Simulation summary

| formula | symmetry | functional | remark | magnetic moment [μB/formula unit] |
|---|---|---|---|---|
| CoTiO3 | R-3 | PBE | in its own antiferromagnetic order | 0.00 |